Cs2N3I [#127] / r²SCAN+rVV10 / energy above hull: 0.0 meV/atom / cohesive energy: 3.68 eV/atom / density: 4.12 g/cm³ / formation energy with spin-orbit coupling: -0.774 eV/atom
Ra3Ir2H12 [P-3m1] / DFT-r2SCAN / energy above hull: 0.0 meV/atom / cohesive energy: 3.37 eV/atom / density: 7.16 g/cm³ / formation energy with spin-orbit coupling: -0.626 eV/atom
Ac2YK3Te6 [#12] / r²SCAN+rVV10 / energy above hull: 11 meV/atom / cohesive energy: 4.20 eV/atom / density: 5.08 g/cm³ / formation energy with spin-orbit coupling: -1.710 eV/atom
CuGdOS [#129] / DFT-r2SCAN / energy above hull: 17 meV/atom / cohesive energy: 5.63 eV/atom / density: 7.22 g/cm³
C14H19NO4 [#4] / r²SCAN+rVV10 / energy above hull: 133 meV/atom / cohesive energy: 4.75 eV/atom / density: 1.33 g/cm³
SiPBr [#31] / r²SCAN+rVV10 / energy above hull: 13 meV/atom / cohesive energy: 3.74 eV/atom / density: 3.18 g/cm³
Cd3CaRb4Cl12 [#229] / r²SCAN+rVV10 / energy above hull: 24 meV/atom / cohesive energy: 3.27 eV/atom / density: 3.35 g/cm³
RhAg2KCl8 [#2] / r²SCAN+rVV10 / energy above hull: 71 meV/atom / cohesive energy: 2.90 eV/atom / density: 3.79 g/cm³